r²SCAN + spin-orbit coupling run on CuTaS₃ in Pnma, valence-band holes (remark: The undoped crystal's own electrons and holes change the coefficient by 10 μV/K or more up to 10¹⁹ per cm³ at 600 K and up to 10²⁰ at 900 K, and the second set's often at heavier doping and lower temperature too. Those values, of which some even have their sign reversed, hang on the gap, and on giving electrons and holes the same relaxation time. r2SCAN usually makes a gap too narrow) finished: Seebeck coefficient at 300 K (doping 1e+18 per cm³) = 632 μV/K, Seebeck coefficient at 300 K (doping 1e+19 per cm³) = 434 μV/K, Seebeck coefficient at 300 K (doping 1e+20 per cm³) = 242 μV/K, Seebeck coefficient at 300 K (doping 1e+21 per cm³) = 87 μV/K
HSE06 + spin-orbit coupling run on Na₆Ge₂S₇ in C2/c, free carriers (electrons) finished: Seebeck coefficient at 300 K (doping 1e+18 per cm³) = -370 μV/K, Seebeck coefficient at 300 K (doping 1e+19 per cm³) = -183 μV/K
r²SCAN + spin-orbit coupling run on Sr₂Zr₇O₁₆ in R3̄, free carriers (electrons) finished: Seebeck coefficient at 300 K (doping 1e+18 per cm³) = -746 μV/K, Seebeck coefficient at 300 K (doping 1e+19 per cm³) = -548 μV/K, Seebeck coefficient at 300 K (doping 1e+20 per cm³) = -349 μV/K, Seebeck coefficient at 300 K (doping 1e+21 per cm³) = -153 μV/K
r²SCAN + spin-orbit coupling run on WMo₃Te₂Se₆ in P3m1, valence-band holes (remark: The undoped crystal's own electrons and holes change the coefficient by 10 μV/K or more up to 10¹⁸ per cm³ at 600 K and up to 10²⁰ at 900 K, and the second set's often at heavier doping and lower temperature too. Those values, of which some even have their sign reversed, hang on the gap, and on giving electrons and holes the same relaxation time. r2SCAN usually makes a gap too narrow. HSE06 gives these bands a gap of 0.83 eV) finished: Seebeck coefficient at 300 K (doping 1e+18 per cm³) = 574 μV/K, Seebeck coefficient at 300 K (doping 1e+19 per cm³) = 375 μV/K, Seebeck coefficient at 300 K (doping 1e+20 per cm³) = 180 μV/K
r²SCAN + spin-orbit coupling run on Ge3Si13 in P1, electrons (remark: The undoped crystal's own electrons and holes change the coefficient by 10 μV/K or more up to 10¹⁹ per cm³ at 900 K, and the second set's often at heavier doping and lower temperature too. Those values hang on the gap, and on giving electrons and holes the same relaxation time. r2SCAN usually makes a gap too narrow. HSE06 gives these bands a gap of 1.06 eV) finished: Seebeck coefficient at 300 K (doping 1e+18 per cm³) = -505 μV/K, Seebeck coefficient at 300 K (doping 1e+19 per cm³) = -309 μV/K, Seebeck coefficient at 300 K (doping 1e+20 per cm³) = -133 μV/K, Seebeck coefficient at 300 K (doping 1e+21 per cm³) = -42 μV/K
r²SCAN + spin-orbit coupling run on CuAu-ordered copper aluminum disulfide, valence-band holes finished: Seebeck coefficient at 300 K (doping 1e+18 per cm³) = 579 μV/K, Seebeck coefficient at 300 K (doping 1e+19 per cm³) = 383 μV/K, Seebeck coefficient at 300 K (doping 1e+20 per cm³) = 203 μV/K, Seebeck coefficient at 300 K (doping 1e+21 per cm³) = 81 μV/K
r²SCAN + spin-orbit coupling run on Sr3GeO5 in P4/ncc, holes finished: Seebeck coefficient at 300 K (doping 1e+18 per cm³) = 809 μV/K, Seebeck coefficient at 300 K (doping 1e+19 per cm³) = 611 μV/K, Seebeck coefficient at 300 K (doping 1e+20 per cm³) = 412 μV/K, Seebeck coefficient at 300 K (doping 1e+21 per cm³) = 213 μV/K
r²SCAN + spin-orbit coupling run on Ca₃(BO₃)P in P6₃/mmc, free carriers (electrons) finished: Seebeck coefficient at 300 K (doping 1e+18 per cm³) = -612 μV/K, Seebeck coefficient at 300 K (doping 1e+19 per cm³) = -415 μV/K, Seebeck coefficient at 300 K (doping 1e+20 per cm³) = -225 μV/K, Seebeck coefficient at 300 K (doping 1e+21 per cm³) = -83 μV/K
HSE06 + spin-orbit coupling run on BiScSe₃ in P2₁/m, free carriers (electrons) finished: Seebeck coefficient at 300 K (doping 1e+18 per cm³) = -429 μV/K, Seebeck coefficient at 300 K (doping 1e+19 per cm³) = -236 μV/K, Seebeck coefficient at 300 K (doping 1e+20 per cm³) = -84 μV/K, Seebeck coefficient at 300 K (doping 1e+21 per cm³) = -20 μV/K
r²SCAN + spin-orbit coupling run on copper indium sulfide in R3m, free carriers (electrons) (remark: The undoped crystal's own electrons and holes change the coefficient by 10 μV/K or more up to 10²⁰ per cm³ at 300 K, up to 10²⁰ at 600 K and up to 10²⁰ at 900 K, and the second set's often at heavier doping and lower temperature too. Those values hang on the overlap, and on giving electrons and holes the same relaxation time. r2SCAN can close a real gap. HSE06 gives these bands a gap of 0.02 eV) finished: Seebeck coefficient at 300 K (doping 1e+18 per cm³) = -32 μV/K, Seebeck coefficient at 300 K (doping 1e+19 per cm³) = -38 μV/K, Seebeck coefficient at 300 K (doping 1e+20 per cm³) = -70 μV/K, Seebeck coefficient at 300 K (doping 1e+21 per cm³) = -19 μV/K
r²SCAN + spin-orbit coupling run on NaYMgWO₆ in P2₁, valence-band holes (remark: The holes are so heavy that they may hop rather than move in bands, which the calculation assumes) finished: Seebeck coefficient at 300 K (doping 1e+18 per cm³) = 770 μV/K, Seebeck coefficient at 300 K (doping 1e+19 per cm³) = 571 μV/K, Seebeck coefficient at 300 K (doping 1e+20 per cm³) = 374 μV/K, Seebeck coefficient at 300 K (doping 1e+21 per cm³) = 184 μV/K
HSE06 + spin-orbit coupling run on CsLi₂(OH)₃ in P2₁/m, free carriers (electrons) finished: Seebeck coefficient at 300 K (doping 1e+18 per cm³) = -405 μV/K, Seebeck coefficient at 300 K (doping 1e+19 per cm³) = -214 μV/K, Seebeck coefficient at 300 K (doping 1e+20 per cm³) = -69 μV/K